Computed values

Formula & Space group & Functional & Result \\
\hline
FeHf$_3$ & Cmcm & DFT (LDA) & volume of the conventional unit cell (16 atoms) 285.1 Å³; volume per atom 17.82 Å³ \\
FeGa & P6/mmm & DFT-r2SCAN & unit cell volume 89.58 Å³; number of formula units Z 3 \\
O$_5$Pb$_3$V & Cmcm & r²SCAN+U & cell volume (Z = 4) 617.4 Å³ \\
CaTe & P63/mmc & DFT-HSE06 & cell volume V (4 atoms) 131.2 Å³ \\
Cu$_2$GaZn$_3$ & C2/m & DFT-r2SCAN & unit cell volume 326.9 Å³; number of formula units Z 4 \\
Sn2ZnO3 & P21/m & DFT-HSE06 & unit cell volume 218.6 Å³; number of atoms in the cell 12 \\
MgPd$_5$Y$_4$ & P4/mmm & DFT-r2SCAN & cell volume (Z = 1) 203.5 Å³ \\
BeHoSi & P6$_3$/mmc & DFT-r2SCAN & cell volume (6 atoms) 103.0 Å³ \\